Simulation summary

Calculations on HoMgIn in P-62m with hybrid DFT (HSE06) yield a ratio of a-axis electrical conductivity to relaxation time at 300 K without doping of 52 ×10¹⁸ per Ω m s, a ratio of a-axis electrical conductivity to relaxation time at 600 K without doping of 53 ×10¹⁸ per Ω m s, a ratio of a-axis electrical conductivity to relaxation time at 900 K without doping of 54 ×10¹⁸ per Ω m s, an undoped conductivity σ along lattice vector c divided by scattering time τ at 300 K of 130 ×10¹⁸ per Ω m s, an undoped conductivity σ along lattice vector c divided by scattering time τ at 600 K of 130 ×10¹⁸ per Ω m s and an undoped conductivity σ along lattice vector c divided by scattering time τ at 900 K of 130 ×10¹⁸ per Ω m s. With HISS, we obtain for InAl3Sb4 in Pmm2 a frequency of the lowest Γ-point optical mode (negative values denote imaginary frequencies) of 53.89 1/cm. Calculations on Ni6Y12Te in Im-3, #204 with DFT (r2SCAN) yield a reflectance at a wavelength of 450 nm of 52 %, a reflectance at a wavelength of 550 nm of 49 %, a reflectance at a wavelength of 633 nm of 49 % and a reflectance at a wavelength of 650 nm of 49 %. With hybrid DFT (HSE06), we obtain for NH4NaLi2Lu3Be2F17 in R3 a theoretical band gap E_g of 8.91 eV. With DFT (r2SCAN), we obtain for pyrite-type palladium pernitride in Pa-3, #205 an average volume of palladium atoms by Bader partitioning of 14.0 Å3 and an average volume of nitrogen atoms by Bader partitioning of 8.9 Å3. Calculations on CuRh2Hf in P4/mmm, #123 with DFT (LDA) yield a heat of formation of -0.66 eV/atom. Calculations on a substitutional Si impurity at the Sn site (Si_Sn) in SnPt6Zr in P4/mmm, #123 (on 1 of 4 sublattice sites) with hybrid DFT (HSE06) yield a substitution energy E_sub of 0.54 eV. Calculations on the (0001) surface of Ba2InAlO5 in P63/mmc (ending in Al over 3 O, from the bulk band edges) with hybrid DFT (HSE06) yield a surface electron affinity of 1.90 eV. With r2SCAN+U, we obtain for FeBPO6H2 in P3221, #154 a Curie point T_c of 0.83 K, a mean-field transition temperature T_MF of 7.4 K, a paramagnetic Curie–Weiss temperature of 7.4 K and a bandwidth of the spin-wave dispersion of 2.1 meV. With r2SCAN+D4, we obtain for ZnBa3O4 in R-3c, #167 an average ε_∞ of 3.986, a directionally averaged long-wavelength refractive index of 1.997 and a double refraction (n_e − n_o) of -0.036. Calculations on Nb5Ti in Cmmm, #65 (at a pressure of 2.5 GPa) with hybrid DFT (HSE06) yield a mean atomic volume of 17.4 Å^3/atom. With r2SCAN+rVV10, we obtain for AgTl3Na3Cl8 in C2/m, #12 an average volume of sodium atoms by Bader partitioning of 9.1 Å3, an average volume of thallium atoms by Bader partitioning of 31.1 Å3, an average volume of silver atoms by Bader partitioning of 16.9 Å3 and an average volume of chlorine atoms by Bader partitioning of 32.1 Å3. With DFT-PBEsol, we obtain for a neutral missing In atom (V_In) (site 2 of 5) in Sn3In12Mg in P4/mmm, #123 (32-atom supercell) a density of states within about 0.4 eV of the Fermi energy of 0.456 states/eV per atom. With DFT (r2SCAN), we obtain for Li2TlSb in Fm-3m a mean energy of the filled antimony 5p states measured from the valence band edge of -2.00 eV. Calculations on a missing Co atom (V_Co) in SnInCo3S2 in R-3m, #166 (in the growth limit that most favours this defect) with r2SCAN with HSE06 band edges (remark: further charges may be stable) yield a formation energy in the +1 charge state with the Fermi level at the valence band maximum of 1.83 eV, a formation energy in the 0 charge state with the Fermi level at the valence band maximum of 1.07 eV, a formation energy in the -1 charge state with the Fermi level at the valence band maximum of 1.47 eV, a formation energy in the -2 charge state with the Fermi level at the valence band maximum of 2.00 eV and a formation energy in the -3 charge state with the Fermi level at the valence band maximum of 2.98 eV. With DFT (r2SCAN), we obtain for MoPt6Zn in P4/mmm a ⟨q_Bader⟩(Mo) of 1.31 e, a ⟨q_Bader⟩(Pt) of -0.34 e and a ⟨q_Bader⟩(Zn) of 0.76 e. Calculations on Sc6SiTe4S in C2/m, #12 with OFR2 yield a heat of formation of -1.30 eV/atom. With r2SCAN+rVV10, we obtain for C16H18 in C2/c an energy above the convex hull of 120 meV/atom, an atomization energy per atom of 4.92 eV/atom and a D_calc of 1.29 g/cc. Calculations on a defect pair of a substitutional N impurity at the O site and a substitutional Cl impurity at the O site (N_O–Cl_O) in beta-gallia in C2/m, #12 with PBE0 (remark: Cl_O–N_O(+4) may not be converged) yield a (+2/+4) defect level above the top of the valence band of 0.77 eV. Calculations on GaZrHf2 in P4/mmm, #123 with DFT (r2SCAN) yield a real relative permittivity (n² − k²) at 633 nm of -4.4 and an imaginary permittivity ε″ at 633 nm of 28. With r2SCAN+U shifted to the HSE06 gap, we obtain for MnCd2Cs3F9 in P-3m1, #164 a n_o(589 nm) of 1.60 and a refractive index along the c axis at 589 nm of 1.59. With hybrid DFT (HSE06), we obtain for Ga2InAsSb2 in P3m1, #156 (-1.5% (10-10) biaxial strain) a frequency of the lowest Γ-point optical mode (negative values denote imaginary frequencies) of 36.08 1/cm. With r2SCAN+rVV10, we obtain for Hg4Cs3 in Immm, #71 a rigidity modulus of 4 GPa and an E of 11 GPa. With DFT (r2SCAN), we obtain for ZnPb2Ge2O7 in P-421m, #113 a mean atomic volume of 15.3 Å^3/atom.